HfZrH6 [Pm-3] by r²SCAN → unit cell volume 55.92 Å³, number of formula units Z 1
zinc-blende AlP by vdW-DF3-opt2 → unit cell volume 165.1 Å³, number of formula units Z 4